Calculations on CsCuCdSe2 (Cmme) with GGA-PBEsol yield a cell volume V of 569.7 Å³ and a number of formula units Z of 4.
Calculations on CeRh2P2 (P4/nmm, no. 129) with GGA-PBEsol yield a unit cell volume of 158.9 Å³ and a number of formula units Z of 2.
Calculations on HfTaIn4 (P4/mmm, no. 123) with HISS+SOC yield a cell volume (Z = 1) of 132.7 Å³ and a volume per atom of 22.11 Å³.
With PET-OMAD-S+D3(BJ) (machine-learned potential), we obtain for Bi4Te3S3 (Cm) a unit cell volume of 553.2 Å³ and a number of formula units Z of 2.
With r²SCAN, we obtain for Y9Sn4Se10 (Cm) a volume of the conventional unit cell (46 atoms) of 1219 Å³ and a volume per atom of 26.49 Å³.
With r²SCAN, we obtain for LaMnCoGe2 (I-4m2, no. 119) a volume of the unit cell of 184.3 Å³ and a number of formula units Z of 2.
Calculations on La2Zn2AsSbO2 (P4mm, no. 99) with r2SCAN+rVV10 yield a unit cell volume of 159.3 Å³ and a number of atoms in the cell of 8.
With LDA, we obtain for Cu2CrS4 (P-42m, no. 111) a unit cell volume (Z = 1) of 129.8 Å³.